{"compound": "CaAgPb₂", "space_group": "P4/nmm, tetragonal", "method": "DFT-PBEsol", "bulk elastic modulus [GPa]": 47}
{"compound": "TaFeRuGa", "space_group": "F-43m, cubic", "method": "DFT-r2SCAN", "second-order elastic constant C11 [GPa]": 414, "second-order elastic constant C12 [GPa]": 169, "second-order elastic constant C44 [GPa]": 141}
{"compound": "CsSeO₃F", "space_group": "P2₁/c, monoclinic", "method": "DFT-r2SCAN", "5p orbital population per Cs atom (occupied states)": 6.0, "mean energy of the filled cesium 5p states measured from the valence band edge [eV]": -5.00, "4p orbital population per Se atom (occupied states)": 1.5, "mean energy of the filled selenium 4p states measured from the valence band edge [eV]": -4.84, "2p orbital population per O atom (occupied states)": 4.9, "mean energy of the filled oxygen 2p states measured from the valence band edge [eV]": -1.60}
{"compound": "Mo2Sb2O11", "space_group": "R-3m", "system": "121Sb Mössbauer spectrum", "method": "r2SCAN+rVV10", "isomer shift at Sb nuclei (InSb standard) [mm/s]": 10.19, "Sb quadrupole coupling constant [mm/s]": -1.75, "antimony electric field gradient (Vzz) [×10²¹ V/m²]": 3.99, "Sb quadrupolar asymmetry parameter ηQ": 0.00}
{"compound": "Sn3B4O9", "space_group": "P21/c", "method": "DFT-HSE06", "calculated direct gap Eg^dir [eV]": 3.71, "calculated SOC-corrected band gap [eV]": 3.68, "calculated lowest direct energy gap with spin–orbit effects [eV]": 3.70}
{"compound": "TlAgB₂Cl₈", "space_group": "R-3, rhombohedral", "method": "r2SCAN+rVV10", "electron effective mass m* [m_e]": 1.10}
{"compound": "Mg₂MnB₆", "space_group": "Pbam, orthorhombic", "method": "DFT-r2SCAN", "second-order elastic constant C44 [GPa]": 110, "second-order elastic constant C55 [GPa]": 124, "second-order elastic constant C66 [GPa]": 211}
{"compound": "Y₆O₈(O₂)", "space_group": "C2/m, monoclinic", "method": "DFT-r2SCAN", "cell volume per atom [A^3/atom]": 13.4}
{"compound": "MgZn₂CrN₄", "space_group": "Pmn2₁, orthorhombic", "system": "T = 600 K", "method": "DFT-r2SCAN", "a-axis lattice thermal conductivity of a single 100 nm grain [W m⁻¹ K⁻¹]": 6.3, "intragranular κ_lat along the b axis (grain size 100 nm) [W m⁻¹ K⁻¹]": 5.0, "lattice thermal conductivity along the c axis within a single 100 nm grain [W m⁻¹ K⁻¹]": 5.7}
{"compound": "Ag₂Au", "space_group": "I4/mmm, tetragonal", "system": "(001) plane strained biaxially by +3%, remaining dimensions unchanged", "method": "EAM (force field)", "remark": "without LO-TO splitting", "highest-frequency Γ mode without LO–TO splitting [cm⁻¹]": 125}
{"compound": "ZnS(100) (F-43m) deposited on MnSe(100) (Fm-3m)", "method": "r2SCAN+rVV10", "work of separation per unit area [J m-2]": 0.95, "closest atomic contact across the interface [Å]": 2.64, "interface dipole potential [eV]": 0.27}
{"compound": "HfZr3O8", "space_group": "I-42m", "system": "electrons", "method": "HSE06 with spin–orbit coupling", "thermopower at 900 K for a doping level of 1e+18 cm⁻³ [μV/K]": -676, "thermopower at 900 K for a doping level of 1e+19 cm⁻³ [μV/K]": -478, "thermopower at 900 K for a doping level of 1e+20 cm⁻³ [μV/K]": -290, "thermopower at 900 K for a doping level of 1e+21 cm⁻³ [μV/K]": -156}
{"compound": "TlHoTe₄", "space_group": "P4/nbm, tetragonal", "method": "DFT-r2SCAN", "formation energy [eV per atom]": -0.81}
{"compound": "KNa2CaFe2(PO4)3", "space_group": "C2/c", "method": "r2SCAN+U", "calculated direct gap Eg^dir [eV]": 3.35}
{"compound": "Hf₂PdSb₃", "space_group": "P-4m2, tetragonal", "method": "DFT-r2SCAN", "small-sphere absorption in water over the 400–700 nm range [μm²/μm³]": 15, "small-sphere absorption in water over the 700–1350 nm range [μm²/μm³]": 5.4}
{"compound": "Zr₃Co₂Ga₄", "space_group": "P-6, hexagonal", "method": "DFT-r2SCAN", "cell volume per atom [A^3/atom]": 16.1}
{"compound": "Sr₄GaTaO₈", "space_group": "Cmmm, orthorhombic", "system": "n-type carriers", "method": "r2SCAN with spin–orbit coupling", "peak relaxation-time-normalized power factor at 300 K with S at least 100 μV K⁻¹ in absolute value [×10¹⁰ W/(m K² s)]": 6.4}
{"compound": "SrTiSi₂O₇", "space_group": "Cmcm, orthorhombic", "system": "T = 600 K", "method": "DFT-r2SCAN", "median heat-carrier speed in the least thermally conductive direction [km s⁻¹]": 2.7, "median lifetime of heat-carrying phonons along the direction of lowest thermal conductivity [ps]": 2.5}
{"compound": "YAgSe₂", "space_group": "P2/m, monoclinic", "method": "DFT-PBEsol", "softest optical mode frequency at q = 0 (negative if unstable) [cm⁻¹]": 49.53, "mean clamped-ion dielectric constant": 8.632, "Tr(κL)/3 at 300 K [W m⁻¹ K⁻¹]": 1.126, "isotopically pure lattice thermal conductivity κ_pure at 300 K, averaged over x, y and z [W m⁻¹ K⁻¹]": 1.129, "directionally averaged long-wavelength refractive index": 2.938}
{"compound": "MgFePdPt", "space_group": "Pmmm", "system": "2 + 2 superlattice", "method": "DFT-PBEsol", "remark": "doubtful", "magnetocrystalline anisotropy K per atom (K > 0 for an easy axis) [meV atom⁻¹]": 0.087, "magnetocrystalline anisotropy energy density (positive for an easy axis) [MJ/m³]": 0.964}
{"compound": "Dy2Cu(SO4)2(TeO3)2", "space_group": "P-1", "method": "r2SCAN+U", "sulfur electric field gradient (Vzz) [×10²¹ V/m²]": -1.79, "S quadrupolar asymmetry parameter ηQ": 0.92, "absolute value of eQV_zz/h at the sulfur nucleus [MHz]": 3.00, "highest S NQR frequency [MHz]": 1.70}
{"compound": "LiTl₂Cr₃F₁₂", "space_group": "C2, monoclinic", "method": "r2SCAN+U shifted to the HSE06 gap", "refractive index n (λ → ∞)": 1.61, "electronic dielectric constant": 2.58, "real refractive index (589 nm)": 1.62, "birefringence in the long-wavelength limit": 0.039, "birefringence value (Δn) at λ = 589 nm": 0.040, "Abbe number": 48}
{"compound": "ZrSnSe₃S", "space_group": "Pmn2₁, orthorhombic", "method": "r2SCAN+rVV10 shifted to the HSE06 gap", "refractive index n (λ → ∞)": 3.17, "electronic dielectric constant": 10.0, "real refractive index (589 nm)": 3.84, "birefringence in the long-wavelength limit": 0.431, "birefringence value (Δn) at λ = 589 nm": 1.598, "direct-transition absorption onset at α = 1 × 10⁴ cm⁻¹ [eV]": 1.13}
{"compound": "Cs₅TaO₄Cl₂", "space_group": "Amm2, orthorhombic", "method": "r2SCAN+rVV10", "calculated direct gap Eg^dir [eV]": 4.38, "calculated SOC-corrected band gap [eV]": 4.38}